First-principles data

LAK run on CaO finished: unit cell volume (Z = 4) = 111.9 Å³
r2SCAN run on AgZnAuI₄ (space group I4̄) finished: unit cell volume (14 atoms) = 493.6 Å³
r2SCAN run on W₂Si (space group Fddd) finished: unit cell volume (Z = 16) = 691.2 Å³, volume per atom = 14.40 Å³
r2SCAN0 run on BeCl2 (space group I213) finished: unit cell volume = 8497 Å³, number of atoms in the cell = 108, volume per atom = 78.68 Å³
RPBE run on galena (PbS) finished: unit cell volume = 225.0 Å³, number of atoms in the cell = 8
PBEsol run on FePdNi4 (space group C2/m) finished: unit cell volume (Z = 2) = 135.4 Å³
r2SCAN run on Rb2LiYF6 (space group Fm-3m) finished: unit cell volume (40 atoms) = 620.0 Å³
r2SCAN run on Sc₃N (space group C2/m) finished: unit cell volume = 2586 Å³, number of formula units Z = 36
PET-OMat-S (machine-learned potential) run on IrCoNi₂Si₈ (space group P4mm) finished: unit cell volume (12 atoms) = 164.6 Å³
r2SCAN run on Ho2NiIn (space group P4/mmm) finished: unit cell volume (4 atoms) = 88.48 Å³
PBE run on PdNi₃GeSi (space group Pmma) finished: unit cell volume = 151.3 Å³, number of formula units Z = 2
r2SCAN run on Zn3CdSb4P4 (space group P1) finished: unit cell volume = 287.5 Å³, number of formula units Z = 1
PBE run on PbSnSSe (space group Pmm2) finished: unit cell volume = 112.5 Å³, number of atoms in the cell = 4
PBEsol run on rock-salt RbBr (space group Fm-3m) finished: unit cell volume = 320.9 Å³, number of atoms in the cell = 8
GFN1-xTB (tight binding) run on Al4P3As (space group P-4m2) finished: unit cell volume = 171.6 Å³, number of formula units Z = 1, volume per atom = 21.45 Å³
r2SCAN+rVV10 run on Zn₅(ClO₄)(NO₃)₉ (space group P1) finished: unit cell volume (Z = 1) = 512.9 Å³, volume per atom = 11.15 Å³
PBEsol run on calcite-type VBO₃ finished: unit cell volume (hexagonal axes, Z = 6) = 265.4 Å³, volume per atom = 8.847 Å³
r2SCAN run on Hf₄BC₃ (space group Pm3̄m) finished: unit cell volume = 102.2 Å³, number of formula units Z = 1, volume per atom = 12.77 Å³
r2SCAN+U run on MnFeVO₆ (space group P4̄2₁m) finished: unit cell volume = 175.3 Å³, number of formula units Z = 2
r2SCAN run on Ta3MoNi2B4 (space group Pmm2) finished: unit cell volume (10 atoms) = 107.9 Å³
r2SCAN run on Sc2Ga2As3N (space group I4/mmm) finished: unit cell volume = 285.5 Å³, number of formula units Z = 2, volume per atom = 17.84 Å³
r2SCAN run on Ca₂GaO₂(BO₃) (space group Ima2) finished: unit cell volume = 390.2 Å³, number of formula units Z = 4
revTPSS run on Zn3As2 (space group P42/nmc) finished: unit cell volume (40 atoms) = 796.4 Å³
r2SCAN run on o-P₂O₅ finished: unit cell volume (56 atoms) = 708.4 Å³
r2SCAN+rVV10 run on Ge4Te3Se (space group P2/c) finished: unit cell volume = 413.9 Å³, number of formula units Z = 2, volume per atom = 25.87 Å³
PET-OMAD-S (machine-learned potential) run on Ba₂Y₂AgAuSe₂Te₄ (space group Amm2) finished: unit cell volume = 694.0 Å³, number of formula units Z = 2
r2SCAN+rVV10 run on Zr4VMo12SbO48 (space group P3) finished: unit cell volume (Z = 1) = 978.1 Å³, volume per atom = 14.82 Å³
r2SCAN run on NbO (space group R3̄m) finished: unit cell volume (hexagonal axes, Z = 3) = 65.17 Å³
LDA run on 3R beta-CuCNS finished: unit cell volume (hexagonal axes) = 191.0 Å³, number of atoms in the cell = 12
r2SCAN run on RhIrPt₆ (space group P4/mmm) finished: unit cell volume = 119.6 Å³, number of formula units Z = 1
rev-vdW-DF2 run on LaRhP (space group P-6m2) finished: unit cell volume (Z = 1) = 61.44 Å³
LDA run on BaVS3 (space group P63/mmc) finished: unit cell volume (10 atoms) = 201.1 Å³, volume per atom = 20.11 Å³